Computed values

crystal; space group; system; method; remark; Seebeck coefficient at 600 K (doping 1e+18 per cm³) [μV/K]; Seebeck coefficient at 600 K (doping 1e+19 per cm³) [μV/K]; Seebeck coefficient at 600 K (doping 1e+20 per cm³) [μV/K]; Seebeck coefficient at 600 K (doping 1e+21 per cm³) [μV/K]
LaV3O9; C2221; holes; HSE06 + SOC; -; 760; 562; 363; 163
Pt9Cu3B5; P-62m, No. 189; hole carriers; r²SCAN + SOC; The undoped crystal's own electrons and holes change the coefficient by 10 μV/K or more up to 10²¹ per cm³ at 300 K, up to 10²¹ at 600 K and up to 10²¹ at 900 K, and the second set's often at heavier doping and lower temperature too. Those values, of which some even have their sign reversed, hang on the overlap, and on giving electrons and holes the same relaxation time. r2SCAN can close a real gap. HSE06 gives these bands no gap; -21; -21; -21; -19
BaAl2P2; P21/c; holes; HSE06 + SOC; -; 650; 452; 255; 75